Calculated properties

- Sn center in Al42Ga6N48 at +1.5% lattice strain: HSE (32% exact exchange) mixing energy with respect to the strain-free binaries 6 meV per cation
- Ge incorporated into Al35Ga10In3N48: HSE (32% exact exchange) mixing energy with respect to the strain-free binaries 43 meV per cation
- Ge in Al30Ga18N48 at +1% strain: HSE (32% exact exchange) mixing energy with respect to the strain-free binaries 7 meV per cation